Calculated properties

| compound | symmetry | case | method | remark | result |
|---|---|---|---|---|---|
| L10 NiPt | - | Cd substituting for Pt (Cd<sub>Pt</sub>), 25% Cd | GGA-PBEsol | doubtful | density of states N(E) averaged over approximately E<sub>F</sub> ± 0.4 eV 1.305 states/eV per atom; DOS spin polarization near E<sub>F</sub> -23.32 %; net spin magnetisation per cell 2.098 μB; largest on-site spin moment 0.403 μB |
| TiNbCo4 | F-43m | 1 + 1 superlattice | vdW-DF-cx | - | density of states N(E) averaged over approximately E<sub>F</sub> ± 0.4 eV 1.562 states/eV per atom; DOS spin polarization near E<sub>F</sub> -7.64 %; largest on-site spin moment 0.294 μB |